First-principles data

When orthorhombic Tl2ZrO3 in Pnma, #62 is calculated with DFT (r2SCAN), the calculated Eg^dir is 1.92 eV. When interstitial Li in zircon-type TbPO4 (defect formation energy minimized over growth conditions) is calculated with r2SCAN with HSE06 band edges (remark: further charges may be stable), the formation energy at the VBM for charge state +1 is -3.28 eV.